compound & symmetry & method & remark & result \\
\hline
Ca2RuF8 & C2/m & r²SCAN & has imaginary modes & lowest phonon frequency ω$_{min}$ (imaginary shown as negative) -43 cm^-1; maximum phonon wavenumber 722 cm^-1; highest longitudinal-optic mode frequency at the Brillouin zone centre 722 cm^-1 \\
MgNi2O4 & Cmcm & r²SCAN+U & has imaginary modes & lowest phonon frequency ω$_{min}$ (imaginary shown as negative) -301 cm^-1 \\
Sr$_{4}$ZnRe$_{2}$O$_{12}$ & R$\bar{3}$m, rhombohedral & r²SCAN & has imaginary modes & lowest phonon frequency ω$_{min}$ (imaginary shown as negative) -107 cm^-1; maximum phonon wavenumber 868 cm^-1 \\
Remeika phase La$_{3}$Ru$_{4}$Sn$_{13}$ & - & r²SCAN & has imaginary modes & lowest phonon frequency ω$_{min}$ (imaginary shown as negative) -29 cm^-1; maximum phonon wavenumber 227 cm^-1 \\
AgPdAs2O7 & C2 & r²SCAN & has imaginary modes & lowest phonon frequency ω$_{min}$ (imaginary shown as negative) -24 cm^-1; maximum phonon wavenumber 862 cm^-1; highest longitudinal-optic mode frequency at the Brillouin zone centre 862 cm^-1 \\
Sr$_{2}$BiIrO$_{6}$ & R$\bar{3}$, rhombohedral & r²SCAN & has imaginary modes & lowest phonon frequency ω$_{min}$ (imaginary shown as negative) -159 cm^-1 \\
Sr$_{2}$GeS$_{4}$ & P2$_{1}$/m, monoclinic & r²SCAN+rVV10 & has imaginary modes & lowest phonon frequency ω$_{min}$ (imaginary shown as negative) -43 cm^-1; maximum phonon wavenumber 438 cm^-1; highest longitudinal-optic mode frequency at the Brillouin zone centre 438 cm^-1 \\
BaAl$_{2}$Si$_{2}$O$_{8}$ & P$\bar{3}$, trigonal & r²SCAN & has imaginary modes & lowest phonon frequency ω$_{min}$ (imaginary shown as negative) -19 cm^-1; maximum phonon wavenumber 1265 cm^-1; highest longitudinal-optic mode frequency at the Brillouin zone centre 1264 cm^-1 \\